compound  space group  functional  remark  enthalpy of mixing ΔH_mix from the P2/m end members LaIn2BiTe4 and LaIn2BiS4 [meV/atom]
LaIn2BiTe2S2  P2/m  r²SCAN+SOC  doubtful: the cell and its end members may not have kept one structure  15.07